Computed values

Compound; Space group; Case; Theory; Result
Cu2PtGa; F-43m; -; DFT (r2SCAN); "E_above_hull 43 meV per atom; E_coh 4.39 eV/atom; N(E_F) 0.31 per eV per atom; band-structure Sommerfeld coefficient γ_band 2.92 mJ/(mol K²); theoretical density 12.32 g cm⁻³; formation enthalpy with spin-orbit coupling -0.297 eV/atom"
BaSbBr; P21/m; -; r²SCAN+rVV10; "S_vib at 50 K 24.6 J/(mol K); S_vib at 100 K 62.4 J/(mol K); S_vib at 200 K 110.1 J/(mol K); S_vib at 298 K 139.2 J/(mol K); S_vib at 600 K 191.1 J/(mol K); S_vib at 1000 K 229.2 J/(mol K)"
TiRhZn; P-3m1; -; DFT (r2SCAN); "E_above_hull 26 meV per atom; E_coh 4.51 eV/atom; N(E_F) 0.46 per eV per atom; band-structure Sommerfeld coefficient γ_band 3.27 mJ/(mol K²); theoretical density 8.30 g cm⁻³"
Pd2AuBi4; R-3m; -; r²SCAN+rVV10; "E_above_hull 16 meV per atom; E_coh 3.45 eV/atom; N(E_F) 0.36 per eV per atom; band-structure Sommerfeld coefficient γ_band 5.95 mJ/(mol K²); theoretical density 11.99 g cm⁻³; formation enthalpy with spin-orbit coupling -0.124 eV/atom"
Ti4ZnInN2; P-6m2; -; DFT (r2SCAN); "E_above_hull 18 meV per atom; E_coh 5.20 eV/atom; N(E_F) 0.49 per eV per atom; band-structure Sommerfeld coefficient γ_band 9.28 mJ/(mol K²); theoretical density 6.08 g cm⁻³"
Ca3Ni3Cu; Cmcm; -; DFT (r2SCAN); "E_above_hull 25 meV per atom; E_coh 3.53 eV/atom; N(E_F) 0.64 per eV per atom; band-structure Sommerfeld coefficient γ_band 10.50 mJ/(mol K²); theoretical density 4.46 g cm⁻³"
Ca4MnTa3N8; R-3m; -; DFT (r2SCAN); "E_above_hull 40 meV per atom; E_coh 5.94 eV/atom; N(E_F) 0.25 per eV per atom; band-structure Sommerfeld coefficient γ_band 9.4 mJ/(mol K²); theoretical density 7.45 g cm⁻³; formation enthalpy with spin-orbit coupling -1.323 eV/atom"
Ti3N4; C2/m; -; DFT (PBEsol); "frequency of the lowest Γ-point optical mode (negative values denote imaginary frequencies) 141.8 cm⁻¹; direction-averaged CLTE at 300 K 9.139 10⁻⁶/K; Gruneisen gamma at 300 K 2.152; isobaric heat capacity at 300 K 127.54 J/(mol K); S_298.15 106.12 J/(mol K)"
ZrCu3Si2; C2/m; -; DFT (r2SCAN); "E_above_hull 34 meV per atom; E_coh 4.85 eV/atom; N(E_F) 0.25 per eV per atom; band-structure Sommerfeld coefficient γ_band 3.60 mJ/(mol K²); theoretical density 6.69 g cm⁻³"
La6Ru2PdBr3; C2/m; -; r²SCAN+rVV10; "E_above_hull 0.0 meV per atom; E_coh 5.09 eV/atom; N(E_F) 0.37 per eV per atom; band-structure Sommerfeld coefficient γ_band 10.4 mJ/(mol K²); theoretical density 6.52 g cm⁻³"
Ti3BBi; P63/mmc; -; DFT (r2SCAN); "E_above_hull 103 meV per atom; E_coh 4.91 eV/atom; N(E_F) 0.41 per eV per atom; band-structure Sommerfeld coefficient γ_band 4.85 mJ/(mol K²); theoretical density 7.45 g cm⁻³; formation enthalpy with spin-orbit coupling -0.377 eV/atom"
NiZn2O4; Imma; -2.25% equibiaxial strain in (010), other strain components zero; PBEsol+DMFT; γ 15.001 mJ/(mol K²)